With Eliashberg theory (on r2SCAN's linear response, with PBEsol's spin-orbit correction), we obtain for Hg1 La3 O1 [#74] a λep⟨(ħω)²⟩ in r²SCAN, including any correction for spin–orbit coupling of 111 meV² and a logarithmic average phonon frequency ω_log in r2SCAN, including any spin-orbit correction of 8.9 meV.